Computed values

Calculations on KRuAlH6 (space group P312) with HSEsol yield a calculated minimum direct energy gap of 3.343 eV.

Calculations on hexagonal As1 Ba1 Li1 (space group P-6m2) with HSE06+SOC yield a Seebeck coefficient S (undoped, DOS scattering, 600 K) of -760 uV/K and a Seebeck coefficient S (undoped, DOS scattering, 900 K) of -490 uV/K.